At the DFT-r2SCAN level, NbInO3 in C2/m shows a conventional cell volume of 321.0 Å³ and a number of formula units Z of 4.
At the r2SCAN+D4 level, NbTeICl2 in P-1 shows a volume of the conventional unit cell of 619.8 Å³ and a number of atoms in the cell of 20.